Calculated properties

r2SCAN gives LaRh2Ge2 (I4/mmm) a volumetric mass density of 8.71 g/cc, a formation energy ΔEcp relative to the most competing phases of -49 meV per atom, a cohesive energy of 5.47 eV atom⁻¹ and an electronic DOS g(EF) of 0.49 per eV per atom. PBEsol predicts that TaRuAgAl (I-4m2) has a volumetric mass density of 11.19 g/cc, a mean nearest-neighbour distance of 2.687 angstrom, a cell parameter a of 3.800 angstrom, a c of 8.568 angstrom and an average distance from the Ta site to its 12 nearest neighbors of 2.805 angstrom.